DFT results

1. cubic Laves phase YbFe2 in Fd-3m: DFT-r2SCAN interband ε2 (0.5 eV) 104, interband ε2 (0.75 eV) 63, interband ε2 (1 eV) 45, interband ε2 (1.25 eV) 35, interband ε2 (1.5 eV) 27, interband ε2 (2 eV) 22
2. La4BiPSe2 in P2/m: r2SCAN+rVV10 interband ε2 (3 eV) 6.8, interband ε2 (5 eV) 7.5
3. Mo2FeGaN in P4/mmm: DFT-r2SCAN interband ε2 (3 eV) 16, interband ε2 (5 eV) 11
4. CuIrTe4 in C2/m: r2SCAN+rVV10 interband ε2 (0.5 eV) 32, interband ε2 (0.75 eV) 40, interband ε2 (1 eV) 44, interband ε2 (1.25 eV) 38, interband ε2 (1.5 eV) 33, interband ε2 (2 eV) 22
5. ErAu3Al7 in R-3c: DFT-r2SCAN interband ε2 (0.5 eV) 20, interband ε2 (0.75 eV) 19, interband ε2 (1 eV) 24, interband ε2 (1.25 eV) 31, interband ε2 (1.5 eV) 29, interband ε2 (2 eV) 33
6. Ti2NbZn3 in P4/mmm: DFT-r2SCAN interband ε2 (0.5 eV) 40, interband ε2 (0.75 eV) 24, interband ε2 (1 eV) 25, interband ε2 (1.25 eV) 22, interband ε2 (1.5 eV) 22, interband ε2 (2 eV) 18
7. Ti4VRh3 in I4/mmm: DFT-r2SCAN interband ε2 (0.5 eV) 92, interband ε2 (0.75 eV) 64, interband ε2 (1 eV) 52, interband ε2 (1.25 eV) 49, interband ε2 (1.5 eV) 48, interband ε2 (2 eV) 34
8. CaAu6In2 in C2/m: DFT-r2SCAN interband ε2 (0.5 eV) 78, interband ε2 (0.75 eV) 73, interband ε2 (1 eV) 52, interband ε2 (1.25 eV) 36, interband ε2 (1.5 eV) 31, interband ε2 (2 eV) 21
9. Ba3Al2Ge2 in C2/m: DFT-r2SCAN interband ε2 (0.5 eV) 17, interband ε2 (0.75 eV) 19, interband ε2 (1 eV) 13, interband ε2 (1.25 eV) 12, interband ε2 (1.5 eV) 12, interband ε2 (2 eV) 12
10. Ta3Cr8Ga in P3m1: DFT-r2SCAN interband ε2 (0.5 eV) 85, interband ε2 (0.75 eV) 58, interband ε2 (1 eV) 55, interband ε2 (1.25 eV) 43, interband ε2 (1.5 eV) 36, interband ε2 (2 eV) 34
11. YZrAl2 in Pmmm: DFT-r2SCAN interband ε2 (0.5 eV) 63, interband ε2 (0.75 eV) 42, interband ε2 (1 eV) 25, interband ε2 (1.25 eV) 21, interband ε2 (1.5 eV) 22, interband ε2 (2 eV) 19
12. CaIr3Ge7 in R-3c: DFT-r2SCAN interband ε2 (3 eV) 20, interband ε2 (5 eV) 15
13. La3Pd7Cu2 in R-3m: DFT-r2SCAN interband ε2 (3 eV) 16, interband ε2 (5 eV) 7.6
14. YCu4Si2 in Cmmm: DFT-r2SCAN interband ε2 (0.5 eV) 58, interband ε2 (0.75 eV) 25, interband ε2 (1 eV) 24, interband ε2 (1.25 eV) 18, interband ε2 (1.5 eV) 12, interband ε2 (2 eV) 11
15. Sr3Ge2N2 in P21/m: DFT-r2SCAN interband ε2 (0.5 eV) 2.7, interband ε2 (0.75 eV) 0.58, interband ε2 (1 eV) 0.24, interband ε2 (1.25 eV) 1.2, interband ε2 (1.5 eV) 1.7, interband ε2 (2 eV) 2.7
16. SrPt2Ga2 in I4/mmm: DFT-r2SCAN interband ε2 (0.5 eV) 65, interband ε2 (0.75 eV) 50, interband ε2 (1 eV) 37, interband ε2 (1.25 eV) 26, interband ε2 (1.5 eV) 20, interband ε2 (2 eV) 19
17. MnFeCoSi in F-43m: DFT-r2SCAN interband ε2 (3 eV) 33, interband ε2 (5 eV) 8.6
18. Ta2RhPt6 in C2/m: DFT-r2SCAN interband ε2 (3 eV) 27, interband ε2 (5 eV) 10
19. Ca4MgAu5 in P4/mmm: DFT-r2SCAN interband ε2 (3 eV) 4.8, interband ε2 (5 eV) 5.0
20. Pd2AgGa8 in C2/m: DFT-r2SCAN interband ε2 (0.5 eV) 93, interband ε2 (0.75 eV) 82, interband ε2 (1 eV) 65, interband ε2 (1.25 eV) 52, interband ε2 (1.5 eV) 42, interband ε2 (2 eV) 30
21. AgAu2Zn in Cmmm: DFT-r2SCAN interband ε2 (3 eV) 7.7, interband ε2 (5 eV) 4.1
22. Au5Sb in Cmmm: DFT-r2SCAN interband ε2 (3 eV) 9.0, interband ε2 (5 eV) 6.0
23. Ca2Au7Al3 in P2/m: DFT-r2SCAN interband ε2 (3 eV) 7.1, interband ε2 (5 eV) 5.6
24. Ag12GaSn3 in P4/mmm: DFT-r2SCAN interband ε2 (0.5 eV) 69, interband ε2 (0.75 eV) 39, interband ε2 (1 eV) 25, interband ε2 (1.25 eV) 18, interband ε2 (1.5 eV) 14, interband ε2 (2 eV) 5.0
25. Ti3ZnC in Cmcm: DFT-r2SCAN interband ε2 (0.5 eV) 37, interband ε2 (0.75 eV) 35, interband ε2 (1 eV) 26, interband ε2 (1.25 eV) 25, interband ε2 (1.5 eV) 24, interband ε2 (2 eV) 14
26. Ca3MgSn12 in P4/mmm: DFT-r2SCAN interband ε2 (3 eV) 7.4, interband ε2 (5 eV) 4.3
27. 4H-BaRhO3 in P63/mmc: DFT-r2SCAN interband ε2 (3 eV) 2.7, interband ε2 (5 eV) 5.5
28. Ba3Cu3Ga8 in Immm: DFT-r2SCAN interband ε2 (3 eV) 14, interband ε2 (5 eV) 6.1
29. LaMgAl in P63mc: DFT-r2SCAN interband ε2 (0.5 eV) 42, interband ε2 (0.75 eV) 51, interband ε2 (1 eV) 42, interband ε2 (1.25 eV) 25, interband ε2 (1.5 eV) 22, interband ε2 (2 eV) 21
30. MgPd5Al6 in Cmmm: DFT-r2SCAN interband ε2 (3 eV) 11, interband ε2 (5 eV) 6.1
31. CaTiPt in P4/nmm: DFT-r2SCAN interband ε2 (0.5 eV) 35, interband ε2 (0.75 eV) 19, interband ε2 (1 eV) 12, interband ε2 (1.25 eV) 8.9, interband ε2 (1.5 eV) 16, interband ε2 (2 eV) 15
32. Sn3IrS8 in C2/m: r2SCAN+rVV10 interband ε2 (0.5 eV) 12, interband ε2 (0.75 eV) 5.1, interband ε2 (1 eV) 3.1, interband ε2 (1.25 eV) 2.4, interband ε2 (1.5 eV) 1.6, interband ε2 (2 eV) 0.70